rhombohedral ordered Hg$_{0.2}$Cd$_{0.8}$Te in No. 160, temperature: 300, mass of: Hg, mass: 65.4 by Boltzmann equation in r2SCAN+rVV10, with Hg's mass set to 65.4 -> κ$_{l}$,avg (300 K, BTE, r2SCAN, mass of one element modified) 2.22 W/m·K, largest eigenvalue of κ$_{lat}$ (r2SCAN, phonon BTE, T = 300 K, one element's mass altered) 2.35 W/m·K, lattice thermal conductivity along the least conductive direction at 300 K (BTE, r2SCAN, one element's atomic mass modified) 1.94 W/m·K, ratio of κ$_{ph}$ along the most conductive direction to that along the least conductive at 300 K with one element assigned a different mass (Boltzmann transport, r²SCAN meta-GGA) 1.21, mean phonon thermal conductivity of the isotopically pure crystal at 300 K from the Boltzmann transport equation in r2SCAN, with the mass of one element altered 2.23 W/m·K, mean relative phonon linewidth at 300 K (BTE, r2SCAN, one element's mass changed) 4.06 %
YbFeB4 in Pbam by DFT-r2SCAN (remark: metallic, and in good metals electrons carry most of the heat) -> K/G 1.00, longitudinal elastic wave velocity (v$_{l}$) 7.43 km s⁻¹, S-wave velocity V$_{S}$ 4.86 km s⁻¹, v$_{m}$ 5.33 km s⁻¹, θ$_{D}$ 758 K, κ$_{ph}$,min 2.2 W/m·K
monoclinic Zr$_{3}$TiCo$_{3}$ in No. 12 by DFT-r2SCAN -> elastic modulus c$_{44}$ 56.4 GPa, elastic modulus c$_{55}$ 35.4 GPa, elastic modulus c$_{66}$ 60.8 GPa, elastic modulus c$_{15}$ 2.2 GPa, elastic modulus c$_{25}$ -1.1 GPa, elastic modulus c$_{35}$ -2.9 GPa
ZrCuSn in Pnma, (010) surface, 8.6 Å film by DFT-r2SCAN -> γ$_{surf}$ 1.52 J/m^2
tetragonal BaNb$_{7}$O$_{9}$ in No. 123, substitutional carbon impurity at the oxygen site (CO) (site 1 of 4), 1/18 substitution by DFT-r2SCAN -> average DOS within approximately ±0.4 eV of the Fermi level 0.279 states/eV per atom
wurtzite AlN in P63mc, Be on Al's site next to Zn on Al's site by DFT-HSE06 (remark: another spin is within 0.1 eV) -> μ$_{spin}$(q = +1) 1 μ_B, μ$_{spin}$(q = 0) 0 μ_B
MgZnSn2As4 in I-4 by r2SCAN+rVV10 -> D$_{calc}$ 4.98 g/cm³, energy relative to competing phases 8 meV per atom, E$_{coh}$ 3.15 eV atom⁻¹
monoclinic AgGe$_{2}$AsSe$_{6}$ in No. 15, temp. 300 K by r2SCAN+rVV10 -> median speed of heat-carrying phonons along the lowest-κ direction 0.89 km s⁻¹, median relaxation time of heat-carrying phonons along the lowest-κ direction 4.5 ps